Simulation summary

* FeNa₂KH₆ (space group P1̄, #2): r²SCAN electron density of states mass 7.0 m_e, effective density of conduction states at 300 K 4.7e+20 per cm³, distance to the next conduction band of its spin 1.09 eV, hole mass 50 m_e, hole density of states mass 24 m_e, effective density of valence states at 300 K 3e+21 per cm³
* AuNa₂As (space group Cmcm, #63): r²SCAN electron density of states mass 0.42 m_e, effective density of conduction states at 300 K 6.9e+18 per cm³, distance to the next conduction band 0.37 eV, hole mass 0.33 m_e, hole density of states mass 1.7 m_e, effective density of valence states at 300 K 5.7e+19 per cm³
* TiEuSiO₅ (space group C2/c, #15): r²SCAN electron density of states mass 3.3 m_e, effective density of conduction states at 300 K 1.5e+20 per cm³, distance to the next conduction band of its spin 0.00 eV, distance to the conduction bottom of the other spin 0.29 eV, hole mass 23 m_e, hole density of states mass 15 m_e
* Sr2Al(CO3)F5 (space group P21/c): r²SCAN electron density of states mass 1.6 m_e, effective density of conduction states at 300 K 4.9e+19 per cm³, distance to the next conduction band 0.00 eV, hole mass 7.4 m_e, hole density of states mass 11 m_e, effective density of valence states at 300 K 9e+20 per cm³